DFT results

When In12Ir6Ba (space group R-3m, No. 166) is calculated with r2SCAN meta-GGA, the density of states at the Fermi energy is 0.35 per eV per atom.
When ZnAg3La6 (space group P21/m, No. 11) is calculated with r2SCAN meta-GGA, the Zn-site V_zz is 3.53 ×10²¹ V/m², the Zn quadrupolar asymmetry parameter η_Q is 0.37, the unsigned quadrupole coupling constant (QCC) of Zn is 10.4 MHz and the highest Zn NQR frequency is 3.05 MHz.
We ran DFT (PBEsol) on NiSiP2 (space group P-4m2, No. 115) and found that its θ_D^el is 447.8 K.
We ran r2SCAN meta-GGA on Sr2Zn3Ge (space group Pmm2) and found that its Ge-site V_zz is 4.47 ×10²¹ V/m², its Ge quadrupolar asymmetry parameter η_Q is 0.49, its unsigned quadrupole coupling constant (QCC) of Ge is 21.2 MHz and its highest Ge NQR frequency is 3.46 MHz.
When SrPb5Se6 (space group C2/m) (at 1.5 GPa) is calculated with M08-SO, the calculated minimum vertical band gap is 3.119 eV.
We ran r2SCAN meta-GGA on TiSn4O10 (space group P-1) and found that its electron effective mass along a direction 25° from [01−1] is 1.3 m_0, its electron effective mass along a direction 31° from [110] is 2.6 m_0 and its electron effective mass along a direction 26° from [1−10] is 3.1 m_0.
When PbFeSr2O6 (space group I4/m, No. 87) is calculated with vdW-DF-cx (remark: not the ground state), the mean density of states in a window of roughly ±0.2 eV centred on E_F is 0.255 states/eV per atom, the spin polarization near E_F is -46.09 % and the largest local spin magnetic moment μ_spin is 2.513 μB.
When CrLaS3 (space group Pnma, No. 62) is calculated with r²SCAN and PBEsol+U, the centre of the most intense infrared absorption band is 235 cm⁻¹, the I_IR of the strongest band is 557 km/mol, the total infrared intensity is 2362 km/mol and the highest polar longitudinal optical phonon frequency is 374 cm⁻¹.
When ZrY2N3 (space group I4/mmm, No. 139) is calculated with BEEF-vdW, the volume per atom is 13.8 Å³ per atom.
When MgB7 (space group Imma, No. 74) is calculated with r2SCAN meta-GGA, the lattice vibrational free energy at 50 K is 120 meV atom⁻¹, the lattice vibrational free energy at 100 K is 119 meV atom⁻¹, the lattice vibrational free energy at 200 K is 117 meV atom⁻¹, the lattice vibrational free energy at 298 K is 111 meV atom⁻¹, the lattice vibrational free energy at 600 K is 68 meV atom⁻¹ and the lattice vibrational free energy at 1000 K is -37 meV atom⁻¹.
We ran r²SCAN with spin–orbit coupling on Nb2CaO4 (space group Pbcm, No. 57) and found that its σ/τ at zero doping and T = 900 K is 0.00066 ×10¹⁸ per Ω m s.
We ran r²SCAN with spin–orbit coupling on TiFeRh4Zn2 (space group P4/mmm) and found that its μ_orb of Ti (spins ∥ c) is -0.003 μB and its orbital moment of Ti for a-axis magnetisation is -0.006 μB.
We ran r2SCAN meta-GGA on Cu2BaCs2H6 (space group C2/m, No. 12) and found that its effective mass m_n* for electrons 9° away from the c axis is 0.50 m_0, its effective electron mass in the b direction is 0.72 m_0 and its electron effective mass at 9° from the normal to the bc plane is 6.4 m_0.
When Y3La (space group P-6m2, No. 187) is calculated with SevenNet-l3i5 (machine-learned potential), the bulk modulus K is 36 GPa.
When MnCoLi2Cl6 (space group R3, No. 146) is calculated with r²SCAN+U, the shortest Co–Cl bond length is 2.43 Å, the shortest Li–Cl bond length is 2.47 Å and the shortest Mn–Cl bond length is 2.50 Å.
We ran r²SCANh on Al8Li8Rb16H47F (space group P1, No. 1) and found that its calculated electronic band gap is 3.74 eV.
We ran r²SCAN and r²SCAN+rVV10 on H5As3O10 (space group P-1, No. 2) (remark: has imaginary modes) and found that its optical dielectric constant is 2.92, its real part of the refractive index is 1.71, its birefringence is 0.083, its optical reflectivity at photon energies below E_g is 0.068, its α_e is 16.6 Å³ per formula unit and its highest polar longitudinal optical phonon frequency is 3529 cm⁻¹.
We ran r2SCAN meta-GGA on AgIrY2 (space group P4/mmm, No. 123) and found that its mean atoms-in-molecules (AIM) basin volume for Y is 15.3 Å3, its mean atoms-in-molecules (AIM) basin volume for Ir is 28.8 Å3 and its mean atoms-in-molecules (AIM) basin volume for Ag is 28.1 Å3.
When Pt3Ca2O8 (space group R-3m, No. 166) (temperature: 300, mass of: Pt, mass: 72.6) is calculated with Boltzmann equation in r²SCAN, with Pt's mass set to 72.6, the directionally averaged κ_L at 300 K from the r2SCAN phonon BTE with one element's mass altered is 29.05 W/(m K), the lattice thermal conductivity along the most conductive direction at 300 K (BTE, r2SCAN, atomic mass of one element changed) is 34.16 W/(m K), the smallest principal component of the lattice thermal conductivity tensor at 300 K from the Boltzmann transport equation with r²SCAN and a modified mass for one element is 18.84 W/(m K), the ratio of κ_ph along the most conductive direction to that along the least conductive at 300 K with one element assigned a different mass (Boltzmann transport, r²SCAN meta-GGA) is 1.81, the isotopically pure average lattice thermal conductivity at 300 K (r2SCAN, BTE, one element's mass changed) is 29.35 W/(m K) and the average frequency-normalised phonon broadening at 300 K from Boltzmann transport in r2SCAN with a modified mass for one element is 0.63 %.
We ran r2SCAN meta-GGA on PtLu2 (space group Pnma, No. 62) and found that its unscreened plasma energy of the conduction electrons is 2.49 eV, its smallest principal Drude plasma energy ħω_p is 1.75 eV, its lowest-energy plasmon is 13.88 eV, its fraction of incident sunlight absorbed by an opaque specimen is 48 %, its visible transmittance T_vis at a film thickness of 10 nm is 28 % and its width of the hyperbolic frequency range is 0.00 eV.
When Tc2P3 (space group C2/m, No. 12) is calculated with r²SCAN with spin–orbit coupling (remark: The undoped crystal's own electrons and holes change the coefficient by 10 μV/K or more up to 10²¹ per cm³ at 300 K, up to 10²¹ at 600 K and up to 10²¹ at 900 K, and the second set's often at heavier doping and lower temperature too. Those values hang on the overlap, and on giving electrons and holes the same relaxation time. r2SCAN can close a real gap. HSE06 gives these bands no gap), the Seebeck coefficient S of the undoped material in its most conductive direction at 300 K is -3 μV/K, the Seebeck coefficient S of the undoped material in its most conductive direction at 600 K is -5 μV/K, the Seebeck coefficient S of the undoped material in its most conductive direction at 900 K is -8 μV/K, the intrinsic thermopower along the second most conductive direction at 300 K is 23 μV/K, the intrinsic thermopower along the second most conductive direction at 600 K is 23 μV/K and the intrinsic thermopower along the second most conductive direction at 900 K is 21 μV/K.
We ran r²SCAN+rVV10 on the (210) surface of CoBiSe (space group P213, No. 198) (treated as non-magnetic) and found that its surface energy σ is 0.99 J/m2.
We ran r²SCAN+rVV10 on DyK3As2S8 (space group C2/c, No. 15) and found that its 11 component of the elastic stiffness tensor in Voigt notation is 38.2 GPa, its 12 component of the elastic stiffness tensor in Voigt notation is 12.2 GPa, its 13 component of the elastic stiffness tensor in Voigt notation is 17.6 GPa, its 22 component of the elastic stiffness tensor in Voigt notation is 28.5 GPa, its 23 component of the elastic stiffness tensor in Voigt notation is 9.1 GPa and its 33 component of the elastic stiffness tensor in Voigt notation is 45.1 GPa.
When Ca2GaSbSe5 (space group Cmc21) is calculated with r²SCAN with spin–orbit coupling, the spin splitting of the valence band is 7 meV, the spin splitting of the conduction band is 0.00 meV and the SOC-induced spin-splitting parameter α (conduction band) is 0.23 eV Å.
When chalcopyrite CuInTe2(001) on top of tetragonal InGaSb2(001) [zincblende (100)], lattice match 3 is calculated with r²SCAN+rVV10 (remark: not checked against measurements), the VBM of the film relative to the substrate is 0.12 eV and the CBM of the film relative to the substrate is 0.55 eV.
We ran r2SCAN meta-GGA on FeWTi2 (space group P4/mmm, No. 123) and found that its width of the hyperbolic frequency range is 0.00 eV and its average interband ε₂ between 800 and 2500 nm is 49.
When Tl2Cu2UTe4 (space group C2/m) is calculated with HSE06 hybrid DFT, the calculated min. direct gap is 1.13 eV.
We ran r2SCAN meta-GGA on ordered YGe0.5Si0.5 (space group P21/m, No. 11) and found that its Y 4d partial density of states at the Fermi level per eV per Y atom is 0.69, its Ge 4s partial density of states at the Fermi level per eV per Ge atom is 0.005, its Ge 4p partial density of states at the Fermi level per eV per Ge atom is 0.17 and its Si 3p partial density of states at the Fermi level per eV per Si atom is 0.17.
When MgB9N (space group R-3m) is calculated with GW (G0W0 from r²SCAN), the calculated electronic band gap is 2.67 eV.
When IrNiAgF6 (space group P-31c, No. 163) (calculated at 600 K) is calculated with r²SCAN+U, the median phonon group velocity (heat-carrying modes, minimum-κ direction) is 1.1 km/s and the median phonon lifetime (heat-carrying modes, minimum-κ direction) is 3.5 ps.
When a neutral niobium-on-germanium antisite defect (Nb_Ge) in NbGe2 (space group P6422, No. 181) (27-site supercell, μ_Ge at the Ge-rich limit) is calculated with DFT (PBEsol), the ΔE_f is 2.86 eV.
We ran r2SCAN meta-GGA on cubic ScB12 and found that its unscreened plasma energy of the conduction electrons is 5.24 eV, its lowest-energy plasmon is 1.50 eV, its photon-energy span of the clear window above the plasmon is 0.00 eV, its fraction of incident sunlight absorbed by an opaque specimen is 53 %, its visible transmittance T_vis at a film thickness of 10 nm is 43 % and its average interband ε₂ between 800 and 2500 nm is 4.4.